glassy La2O3, electrons trapped by the film itself / HSE06 (remark: this method failed its lab check; a learned potential made the glass) / standard deviation over sites of the transition level above valence band (0/-1) 0.18 eV / standard deviation over sites of the transition level above valence band (-1/-2) 0.14 eV / standard deviation over sites of the transition level above valence band (0/-2) 0.11 eV